Calculated properties

compound; space group; functional; remark; result
La4Se3SF4; Fmm2, no. 42; PBEsol; -; "unit-cell volume 975.0 Å³; number of formula units Z 4; volume per atom 20.31 Å³"
Mo3RuCN3; P3m1; PBEsol; -; unit-cell volume (Z = 1) 79.31 Å³
BaSrMg2Bi4; I4mm; r2SCAN; -; unit-cell volume (16 atoms) 535.4 Å³
NbMo2Te6; C2/m, no. 12; r²SCAN+rVV10; -; "unit-cell volume (Z = 2) 478.3 Å³; volume per atom 26.57 Å³"
ZnHfN2; P3m1, no. 156; rev-vdW-DF2; -; unit-cell volume (4 atoms) 48.32 Å³
Mg2AlBiO6; R3, no. 146; PBEsol; -; unit-cell volume (hexagonal axes, Z = 3) 319.7 Å³
Mn2As (dimanganese arsenide); P4/nmm, no. 129; r2SCAN; -; unit-cell volume (Z = 2) 94.08 Å³
Cu3ScIn2O6; C2/m, no. 12; PBEsol; doubtful: it relaxed to a cell whose proportions differ from the given one's by over 8%; unit-cell volume (Z = 2) 321.1 Å³
YCdAl2; P4/mmm, no. 123; r2SCAN; -; unit-cell volume (4 atoms) 82.72 Å³
orthorhombic dysprosium chromite; -; r2SCAN; -; "unit-cell volume 217.4 Å³; number of formula units Z 4"
β-lead dioxide; -; r2SCAN; -; "unit-cell volume 84.62 Å³; number of atoms in the cell 6"
NaLuW2O8 (sodium lutetium tungstate); I-4, no. 82; r2SCAN; -; "unit-cell volume (24 atoms) 294.2 Å³; volume per atom 12.26 Å³"
Ti6O11; Imm2; r²SCAN+U; -; "unit-cell volume 411.4 Å³; number of formula units Z 2; volume per atom 12.10 Å³"
Ti4NiZn; P4/mmm, no. 123; r2SCAN; -; unit-cell volume (6 atoms) 91.56 Å³
δ-titanium hydride; Fm-3m, no. 225; TPSS; -; unit-cell volume (12 atoms) 85.47 Å³
TiGeSi; Imm2, no. 44; PBEsol; -; "unit-cell volume (6 atoms) 88.49 Å³; volume per atom 14.75 Å³"